We ran r2SCAN on Cu2Te2O5Cl2 (No. 81) and found that its elastic constant (C16) is 6.5 GPa.
When a film of P-31m Ta2N(10-10) on Pnma SrCaSi(001) is calculated with r²SCAN+rVV10, the shortest distance across is 2.49 Å and the interface dipole is 1.79 eV.
When a film of Fd-3m La2Hf2O7(110) on Fm-3m Al(110) is calculated with r²SCAN+rVV10 (remark: an idealized interface; this method failed its lab check), the inverse interface capacitance with frozen ions is 4.4 m²/F and the added equivalent oxide thickness with frozen ions is 1.5 Å.
When Sn2AuTe (No. 166) is calculated with r²SCAN+rVV10, the field gradient Vzz (Sn) is 3.62 ×10²¹ V/m², the field gradient's asymmetry (Sn) is 0.00, the field gradient Vzz (Te) is 3.55 ×10²¹ V/m² and the field gradient's asymmetry (Te) is 0.00.
When the (111) surface of CoIr3 (I4/mmm) is calculated with r2SCAN, the work function is 5.00 eV.
We ran r2SCAN on LaBa3B24 (No. 123) and found that its permittivity at 633 nm (ε1) is 8.8 and its permittivity at 633 nm (ε2) is 1.2.
When MgPaPuO6 (P-31c) is calculated with r2SCAN, the energy above hull is 80 meV/atom, the cohesive energy is 6.43 eV/atom, the density is 8.20 g/cm³ and the formation energy with spin-orbit coupling is -3.333 eV/atom.
When TiV2 (P-3m1) is calculated with r2SCAN, the shear modulus is 46 GPa and the Young's modulus is 123 GPa.
We ran r2SCAN on TcRaO3 (No. 194) and found that its formation energy is -2.33 eV/atom.
When PdCrSnO6 (P42nm) is calculated with HSE06, the computed least direct gap is 2.33 eV and the computed band gap with spin-orbit coupling is 2.25 eV.
When a copper interstitial defect (Cu(i)) in alpha-SrCN2 (growth conditions giving the lowest defect formation energy) is calculated with r²SCAN with HSE06 band edges, the formation energy with Fermi level in mid gap is 2.40 eV.
When Zn5Ni6Zr (No. 10) is calculated with r2SCAN, the absorption of a small sphere in water (400 to 700 nm) is 15 μm²/μm³ and the absorption of a small sphere in water (700 to 1350 nm) is 4.9 μm²/μm³.
We ran r²SCAN with spin–orbit coupling on n-type carriers in Ga2Cu2SeS3 (No. 5) and found that its Seebeck coefficient at 900 K (doping 1e+18 per cm³) is -409 μV/K, its Seebeck coefficient at 900 K (doping 1e+19 per cm³) is -221 μV/K and its Seebeck coefficient at 900 K (doping 1e+20 per cm³) is -86 μV/K.
We ran r²SCAN+U on VLiCs2F6 (No. 12) and found that its effective density of valence states at 300 K is 1.2e+21 per cm³ and its distance to the next valence band of its spin is 0.00 eV.
We ran r²SCAN with spin–orbit coupling on free holes in BeCdSe2 (No. 122) and found that its Seebeck coefficient at 300 K (doping 1e+18 per cm³) is 481 μV/K, its Seebeck coefficient at 300 K (doping 1e+19 per cm³) is 293 μV/K, its Seebeck coefficient at 300 K (doping 1e+20 per cm³) is 143 μV/K and its Seebeck coefficient at 300 K (doping 1e+21 per cm³) is 51 μV/K.
We ran r2SCAN on Al3NPAs (No. 156) (uniaxial strain ∥ [1-100]: +1%) and found that its lattice constant a is 3.686 Å, its lattice constant c is 18.16 Å, its density is 3.146 g/cm³, its mean distance to the nearest neighbour is 2.150 Å, its shortest distance from N to its first shell of neighbours is 1.886 Å and its longest distance from N to its first shell of neighbours is 1.888 Å.
When WBi6O12 (No. 148) is calculated with r²SCAN+rVV10, the energy above hull is 16 meV/atom, the cohesive energy is 4.64 eV/atom, the density is 9.38 g/cm³ and the formation energy with spin-orbit coupling is -1.447 eV/atom.
When Rh2SbTe6 (No. 4) is calculated with r²SCAN+rVV10, the net magnetic moment is 0.00 μB/atom.
When Sn2Hf6Si (No. 189) is calculated with r2SCAN, the colour CIELAB (L*) is 80, the colour CIELAB (a*) is -5, the colour CIELAB (b*) is 14 and the colour CIELAB (C*) is 15.
When Zn3CuIr (No. 12) is calculated with r2SCAN, the field gradient Vzz (Cu) is 1.66 ×10²¹ V/m², the field gradient's asymmetry (Cu) is 0.35, the quadrupole coupling size (Cu) is 8.85 MHz and the highest NQR line (Cu) is 4.51 MHz.
We ran HSE06 on KRbCl2F2 (No. 107) and found that its computed band gap is 4.48 eV.
When AlAg2Sr6 (No. 69) is calculated with r2SCAN, the unscreened plasma energy of free electrons is 2.54 eV, the least unscreened plasma energy over polarisations is 1.97 eV, the lowest plasmon is 7.44 eV, the plasmonic quality −ε1/ε2 at 633 nm is 1.2, the sunlight absorbed by an opaque piece is 36 % and the daylight through a 10 nm film is 58 %.
We ran r²SCAN+rVV10 on Hf4Be4PbTe4 (No. 12) and found that its density is 8.86 g/cm³, its energy above competing phases is 100 meV/atom, its cohesive energy is 4.77 eV/atom and its states at Fermi level is 0.26 per eV per atom.
When a film of P4/mmm NbRu(101) on I4_1md NbAs(001) is calculated with r²SCAN+rVV10, the shortest distance across is 2.45 Å.